DFT results

At the r2SCAN with HSE06 band edges level, an As$_{Se}$ center in RhPSe (P2$_{1}$3, cubic) (optimal growth conditions for forming the defect) shows an energy of defect formation with the Fermi level at the gap centre of 0.28 eV. At the r2SCAN+rVV10 level, Na$_{4}$CaSi$_{2}$Te$_{6}$ (C2, monoclinic) shows a hull distance of 0.0 meV/atom, an atomization energy per atom of 3.35 eV/atom, a D$_{calc}$ of 4.05 g/cm^3 and an E$_{form}$ (SOC) of -0.923 eV/atom. At the r2SCAN+rVV10 level, C$_{11}$H$_{18}$CdO$_{10}$ (P$\bar{1}$, triclinic) shows an elastic stiffness C45 of -2.1 GPa, an elastic stiffness C46 of -2.7 GPa and an elastic stiffness C56 of 0.6 GPa. At the r²SCAN level, Ta$_{6}$C$_{5}$ (C2/m, monoclinic) shows a V/N of 12.0 Å³ per atom. At the r2SCAN+rVV10 level, Bi$_{2}$AsP (R3m, rhombohedral) shows a plasma frequency of 1.51 eV, a v$_{F}$,rms of 4.79 ×10⁵ m/s, a ρ$_{0}$ × λ of 110 ×10⁻¹⁶ Ω m², a smallest principal plasma frequency of 1.40 eV, a maximum plasma frequency of 1.56 eV and a ρλ product along the best axis of 102 ×10⁻¹⁶ Ω m². According to r²SCAN, Mg4Cu3 (I4/mmm) has an absorptive part of the interband relative permittivity at 0.5 eV of 47, an absorptive part of the interband relative permittivity at 0.75 eV of 20, an absorptive part of the interband relative permittivity at 1 eV of 14, an absorptive part of the interband relative permittivity at 1.25 eV of 26, an absorptive part of the interband relative permittivity at 1.5 eV of 32 and an absorptive part of the interband relative permittivity at 2 eV of 16. At the r²SCAN level, Zr$_{9}$Mo$_{4}$O$_{3}$ (P6$_{3}$/mmc, hexagonal) (for T = 300 K) (remark: metallic, and in good metals electrons carry most of the heat; the lattice part leaves out scattering by electrons, so may be too high) shows a lattice thermal conductivity (k$_{L}$) of 9.8 W/m·K, a phonon thermal conductivity of the isotopically pure crystal of 10 W/m·K, a polycrystalline lattice thermal conductivity (100 nm grain size) of 5.5 W/m·K, a phononic thermal diffusivity of 4.5 mm²/s, an isochoric volumetric heat capacity of 2.18 MJ/(m³ K) and a heat-capacity-weighted anharmonic phonon linewidth as a percentage of frequency of 0.62. At the r²SCAN level, the (110) Ni$_{5}$O$_{4}$(AsO$_{4}$)$_{2}$ surface (C2/m, monoclinic) (terminated by O over O) shows a shift of the outer O atoms toward the vacuum, relative to the slab midplane of -0.21 Å.